DFT results

[r2SCAN+rVV10 with HSE06 band edges] In8As7P (F-43m), O on P's site, in the growth that favours it most (remark: further charges may be stable): formation energy with Fermi level at valence band top (charge 0) = 1.89 eV
[r2SCAN with HSE06 band edges] BaTe₄O₉ (C2/c), O-site vacancy (V_O), Wyckoff site 8f, x = 0.01, y = 0.5, z = 0.06, optimal growth conditions for forming this defect (remark: further charges may be stable): formation energy with Fermi level at valence band top (charge +2) = -2.40 eV, formation energy with Fermi level at valence band top (charge +1) = -0.32 eV, formation energy with Fermi level at valence band top (charge 0) = 1.44 eV
[r2SCAN+rVV10 with HSE06 band edges] ordered Mg₀.₂Hg₀.₈S (I4̄m2), Hg-site vacancy (V_Hg), 4e position (0, 0, 0.2), grown under conditions most conducive to this defect (remark: further charges may be stable): formation energy with Fermi level at valence band top (charge +4) = -0.18 eV, formation energy with Fermi level at valence band top (charge +3) = 0.36 eV, formation energy with Fermi level at valence band top (charge +2) = 0.39 eV, formation energy with Fermi level at valence band top (charge +1) = 1.32 eV, formation energy with Fermi level at valence band top (charge 0) = 1.55 eV, formation energy with Fermi level at valence band top (charge -2) = 2.71 eV
[r2SCAN+rVV10 with HSE06 band edges] ScSiSe3 (R-3), Cl on Se's site, in the growth that favours it most: formation energy with Fermi level at valence band top (charge +1) = -0.24 eV, formation energy with Fermi level at valence band top (charge -1) = 3.28 eV
[r2SCAN with HSE06 band edges] α-quartz-type GaAsO₄ (P3₁21), substitutional Mo on the As site (Mo_As), Δμ at the growth limit of lowest defect ΔHf (remark: further charges may be stable): formation energy with Fermi level at valence band top (charge +1) = -2.84 eV, formation energy with Fermi level at valence band top (charge 0) = 1.59 eV, formation energy with Fermi level at valence band top (charge -1) = 6.00 eV
[r2SCAN+rVV10 with HSE06 band edges] Cu2HgSnTe4 (I-42m), Cu vacancy, in the growth that favours it most: formation energy with Fermi level at valence band top (charge 0) = 0.37 eV, formation energy with Fermi level at valence band top (charge -1) = 0.39 eV
[r2SCAN with HSE06 band edges] rock-salt BaO (Fm-3m), C on O's site, in the growth that favours it most (remark: further charges may be stable): formation energy with Fermi level at valence band top (charge 0) = 3.22 eV, formation energy with Fermi level at valence band top (charge -1) = 5.99 eV
[r2SCAN with HSE06 band edges] Sr6Y2Al4O15 (C2), Y on Sr's site, site 2b at 0 0.94 0.5, in the growth that favours it most (remark: further charges may be stable): formation energy with Fermi level at valence band top (charge +1) = -3.78 eV, formation energy with Fermi level at valence band top (charge -1) = 7.24 eV
[r2SCAN with HSE06 band edges] BaSr₂F₆ (I4/mmm), substitutional Y on the Sr site (Y_Sr), Δμ at the growth limit of lowest defect ΔHf: formation energy with Fermi level at valence band top (charge +1) = -7.01 eV
[r2SCAN with HSE06 band edges] Ti₂FePtSb₂ (I4̄2d), Fe-site vacancy (V_Fe), Δμ at the growth limit of lowest defect ΔHf: formation energy with Fermi level at valence band top (charge +2) = -0.34 eV
[r2SCAN with HSE06 band edges] beta-AlF₃, H interstitial (Hᵢ), Δμ at the growth limit of lowest defect ΔHf: formation energy with Fermi level at valence band top (charge +1) = -3.05 eV, formation energy with Fermi level at valence band top (charge 0) = 3.75 eV, formation energy with Fermi level at valence band top (charge -1) = 11.31 eV
[r2SCAN with HSE06 band edges] CaY₂O₄ (Cmcm), substitutional Li on the Ca site (Li_Ca), Δμ at the growth limit of lowest defect ΔHf: formation energy with Fermi level at valence band top (charge +1) = 1.34 eV, formation energy with Fermi level at valence band top (charge 0) = 1.91 eV, formation energy with Fermi level at valence band top (charge -1) = 2.77 eV
[r2SCAN+rVV10 with HSE06 band edges] HfS₃ (Cmcm), H interstitial (Hᵢ), Δμ at the growth limit of lowest defect ΔHf (remark: further charges may be stable): formation energy with Fermi level at valence band top (charge +1) = 0.62 eV, formation energy with Fermi level at valence band top (charge 0) = 1.59 eV, formation energy with Fermi level at valence band top (charge -1) = 2.41 eV
[r2SCAN with HSE06 band edges] Lu₅GaS₉ (P1̄), S on the Ga site (S_Ga), Δμ at the growth limit of lowest defect ΔHf (remark: further charges may be stable): formation energy with Fermi level at valence band top (charge +3) = 0.44 eV, formation energy with Fermi level at valence band top (charge +2) = 0.76 eV, formation energy with Fermi level at valence band top (charge +1) = 1.02 eV, formation energy with Fermi level at valence band top (charge 0) = 1.89 eV, formation energy with Fermi level at valence band top (charge -1) = 3.33 eV
[r2SCAN with HSE06 band edges] β-Li₃PO₄ (Pmn2₁), substitutional Cl on the O site (Cl_O), 4b site (0.21, 0.69, 0.4), under growth conditions most favorable to the defect: formation energy with Fermi level at valence band top (charge +1) = -1.62 eV, formation energy with Fermi level at valence band top (charge 0) = 3.65 eV, formation energy with Fermi level at valence band top (charge -1) = 9.01 eV
[r2SCAN with HSE06 band edges] Na₃Sn₂ClF₆ (R3̄c), Na-site vacancy (V_Na), Wyckoff position 12c at (0, 0, 0.18), growth conditions giving the defect its lowest formation energy: formation energy with Fermi level at valence band top (charge +1) = -0.22 eV, formation energy with Fermi level at valence band top (charge 0) = 1.17 eV, formation energy with Fermi level at valence band top (charge -1) = 2.83 eV
[r2SCAN with HSE06 band edges] AlGeP (P3m1), substitutional O on the P site (O_P), 1c site (2/3, 1/3, 0.41), most favorable growth conditions for the defect: formation energy with Fermi level at valence band top (charge +1) = 2.70 eV, formation energy with Fermi level at valence band top (charge 0) = 2.56 eV, formation energy with Fermi level at valence band top (charge -1) = 3.03 eV
[r2SCAN+rVV10 with HSE06 band edges] C₁₂H₁₀Cl₂CsN₂O₄ (P1̄), H-site vacancy (V_H), 2i site, fractional coordinates 0.12, 0.62, 0.37, in equilibrium with the competing phases the host would decompose into: formation energy with Fermi level at valence band top (charge +1) = 1.17 eV, formation energy with Fermi level at valence band top (charge 0) = 1.57 eV
[r2SCAN with HSE06 band edges] LuNbO₄ (P2/c), substitutional Pm on the Lu site (Pm_Lu), Δμ at the growth limit of lowest defect ΔHf: formation energy with Fermi level at valence band top (charge 0) = 0.22 eV
[r2SCAN with HSE06 band edges] Mg₂SiO₄ (Cmc2₁), substitutional Al on the Si site (Al_Si), Δμ at the growth limit of lowest defect ΔHf (remark: further charges may be stable): formation energy with Fermi level at valence band top (charge 0) = 0.38 eV, formation energy with Fermi level at valence band top (charge -1) = 1.91 eV
[r2SCAN+rVV10 with HSE06 band edges] Nb₂Se₉ (P1̄), substitutional N on the Se site (N_Se), 2i site at (0.08, 0.84, 0.17), under the growth conditions most favorable for the defect: formation energy with Fermi level at valence band top (charge +1) = 2.35 eV, formation energy with Fermi level at valence band top (charge 0) = 2.78 eV, formation energy with Fermi level at valence band top (charge -1) = 3.82 eV
[r2SCAN+rVV10 with HSE06 band edges] γ-Sr₂GeSe₄, H interstitial (Hᵢ), Δμ at the growth limit of lowest defect ΔHf: formation energy with Fermi level at valence band top (charge +1) = 0.10 eV, formation energy with Fermi level at valence band top (charge -1) = 3.93 eV
[r2SCAN+rVV10 with HSE06 band edges] BiAl₂Se₄ (P4/nnc), substitutional P on the Se site (P_Se), Δμ at the growth limit of lowest defect ΔHf (remark: further charges may be stable): formation energy with Fermi level at valence band top (charge +1) = 0.87 eV, formation energy with Fermi level at valence band top (charge 0) = 1.41 eV, formation energy with Fermi level at valence band top (charge -1) = 2.29 eV
[r2SCAN with HSE06 band edges] Bi6Ti3TeO18 (P1), O vacancy, site 1a at 0.39 0.04 0.91, in the growth that favours it most (remark: further charges may be stable): formation energy with Fermi level at valence band top (charge +2) = -2.65 eV, formation energy with Fermi level at valence band top (charge +1) = 0.63 eV, formation energy with Fermi level at valence band top (charge 0) = 3.78 eV